Formula  Symmetry  Functional  Remark  Result
triclinic Ca2CoO6Rh  P-1, #2  r²SCAN+U  -  unit-cell volume (Z = 1) 112.2 Å³
tetragonal Ag3Ti  P4/mmm, #123  r2SCAN meta-GGA  -  unit cell volume (4 atoms) 68.38 Å³; volume per atom 17.10 Å³
defect chalcopyrite CdGa2Se4  -  PET-OMAD-S (machine-learned potential)  -  conventional cell volume (14 atoms) 353.8 Å³; volume per atom 25.27 Å³
monoclinic MoSi2W  P21/m, #11  DFT (PBEsol)  -  unit cell volume 111.3 Å³; number of formula units Z 2
tetragonal Bi4PdPt  P4/mmm, #123  r²SCAN+rVV10  -  unit cell volume (6 atoms) 155.3 Å³
Sr2N2F  C2/c  DFT (PBEsol)  doubtful: two programs disagree under PBEsol  cell volume V (Z = 4) 348.4 Å³; volume per atom 17.42 Å³
tetragonal Bi2Hf3  I4/mmm, #139  optB86b-vdW  -  cell volume 242.3 Å³; number of formula units Z 2
orthorhombic Co2ReSbSc12Si2  Immm, #71  r2SCAN meta-GGA  -  cell volume 734.8 Å³; number of formula units Z 2; volume per atom 20.41 Å³
Ga3Al2AsSb4  Imm2  DFT-LDA  -  cell volume V 544.5 Å³; number of formula units Z 2
Pd3InSnSe2  R-3m  PET-OMat-S (machine-learned potential)  -  unit cell volume (hexagonal axes, Z = 3) 431.8 Å³; volume per atom 20.56 Å³
orthorhombic Hf2N2Se  Immm, #71  DFT-LDA  -  unit cell volume 167.8 Å³; number of formula units Z 2
Rb3BiO3  P213  HSE06 hybrid DFT  -  unit cell volume 699.7 Å³; number of atoms in the cell 28